First-principles data

| Crystal | Space group | Case | Theory | Remark | Result |
|---|---|---|---|---|---|
| Ruddlesden–Popper Ba$_3$Sn$_2$O$_7$ | - | substitutional Al on the Sn site | r²SCAN with HSE06 band edges | further charges may be stable | zero phonon line (electron capture at charge 0) 2.29 eV; relaxation energy (electron capture at charge 0) 0.89 eV; mean phonon energy (electron capture at charge 0) 50 meV; lower bound on the Huang Rhys factor (electron capture at charge 0) 17.7; classical barrier to nonradiative capture (electron capture at charge 0) 0.56 eV; emission peak if radiative (electron capture at charge 0) 1.41 eV |
| (H3O)ReO4 | P-1 | - | r²SCAN+rVV10 | - | formation energy -1.38 eV/atom |
| MnPt$_3$O$_6$ | Cmmm | - | SOGGA | not the ground state | formation energy -0.74 eV/atom |
| Ta$_2$NbC$_3$ | Immm | neutral C vacancy | r2SCAN | - | change of the net moment by a vacancy 0.00 μB |
| InPuF$_6$ | Fm$\bar{3}$m | - | r2SCAN | - | distance to the next valence band of its spin 0.23 eV |
| SrCa$_2$LaCu | P4/mmm | - | r2SCAN | - | reflectance (450 nm) 55 %; reflectance (550 nm) 65 %; reflectance (633 nm) 64 %; reflectance (650 nm) 65 % |
| Y$_3$MgIn$_4$Te$_8$ | R$\bar{3}$m | - | r²SCAN+rVV10 | - | computed band gap 0.00 eV |
| Ba$_2$MgBi$_2$ | Cmc2$_1$ | - | HSE06 + SOC | - | undoped Seebeck coefficient (c, 300 K) -707 μV/K; undoped Seebeck coefficient (c, 600 K) -315 μV/K; undoped Seebeck coefficient (c, 900 K) -177 μV/K |